First-principles data

RbNiCl3 [P63/mmc] was studied in DFT-PBE, where its unit cell volume equals 261.8 Å³ and its number of atoms in the cell equals 10.
Within DFT-PBE, Cs2TiCl6 [#225] is found to have a volume of the unit cell (36 atoms) of 1203 Å³.
WOCl4 [#75] was studied in r2SCAN+D4, where its volume of the conventional unit cell equals 167.6 Å³, its number of formula units Z equals 1 and its volume per atom equals 27.94 Å³.
Within DFT-HSE06, MgZn4S3Te2 [#160] is found to have a unit cell volume (hexagonal axes) of 723.0 Å³, a number of atoms in the cell of 30 and a volume per atom of 24.10 Å³.
Hf2VGe2 [#127] was studied in DFT-PBEsol, where its volume of the conventional unit cell (10 atoms) equals 168.4 Å³.
TiZr8 [P6/mmm] was studied in DFT-PBEsol, where its volume of the conventional unit cell equals 193.5 Å³ and its number of formula units Z equals 1.
Within HSE12s, Hg2SnSiAs4 [#121] is found to have a volume of the conventional unit cell of 417.4 Å³, a number of formula units Z of 2 and a volume per atom of 26.09 Å³.
Within r2SCAN+rVV10, TaSn2S5Se [#8] is found to have a unit-cell volume (18 atoms) of 421.9 Å³ and a volume per atom of 23.44 Å³.
Within DFT-r2SCAN, V5Re6Si [#65] is found to have a volume of the unit cell of 328.5 Å³ and a number of formula units Z of 2.
MgAu2 [I4/mmm] was studied in r2SCAN+rVV10, where its cell volume equals 103.7 Å³ and its number of formula units Z equals 2.
Within DFT-r2SCAN, BiAlS2 [#13] is found to have a conventional cell volume of 176.3 Å³ and a number of atoms in the cell of 8.
Zr2NiZn [#123] was studied in HSE12s, where its unit-cell volume equals 69.47 Å³ and its number of atoms in the cell equals 4.